First-principles data

[DFT-LDA] wakefieldite (cerium orthovanadate): unit cell volume = 327.8 Å³, number of atoms in the cell = 24
[HSE12s] HfPtNi2 (space group P4/mmm): unit cell volume (Z = 1) = 55.02 Å³
[AM05] B1 cadmium(II) oxide: unit cell volume = 103.5 Å³, number of atoms in the cell = 8
[r2SCAN meta-GGA] PuMg2H7 (space group P41212): unit cell volume (40 atoms) = 351.2 Å³
[DFT (PBEsol)] Ga3AlN4 (space group Cm): unit cell volume = 188.5 Å³, number of atoms in the cell = 16, volume per atom = 11.78 Å³
[r2SCANh] LiZnAsO4·H2O (space group Pna21): unit cell volume = 460.4 Å³, number of formula units Z = 4
[DFT (PBE)] GaAlBi2 (space group P3m1): unit cell volume = 133.1 Å³, number of formula units Z = 1
[PBE+D3(BJ)] Mg2BiSbN4 (space group I-4m2): unit cell volume (Z = 2) = 197.4 Å³, volume per atom = 12.34 Å³